CsTlAg2Se2 in P4mm; AFQMC on cohesion (with the RPA's size correction); auxiliary-field QMC cohesive energy E_coh: 2.89 eV atom⁻¹; fraction of the cohesive energy due to electron correlation: 53 %
SrSeO3 in P2_1/m; AFQMC on cohesion (with the RPA's size correction); auxiliary-field QMC cohesive energy E_coh: 4.60 eV atom⁻¹; fraction of the cohesive energy due to electron correlation: 47 %
ordered PbMg0.5Cd0.5O3 in R3; AFQMC on cohesion (with the RPA's size correction); auxiliary-field QMC cohesive energy E_coh: 4.11 eV atom⁻¹; fraction of the cohesive energy due to electron correlation: 53 %
PbCdF6 in R-3; AFQMC on cohesion (with the RPA's size correction); auxiliary-field QMC cohesive energy E_coh: 3.42 eV atom⁻¹; fraction of the cohesive energy due to electron correlation: 38 %
CsCl-type TlI; AFQMC on cohesion (with the RPA's size correction); auxiliary-field QMC cohesive energy E_coh: 2.63 eV atom⁻¹; fraction of the cohesive energy due to electron correlation: 49 %; vs experiment: cohesive energy = 98.9 kcal/mol, or 2.14 eV per atom (CsCl type)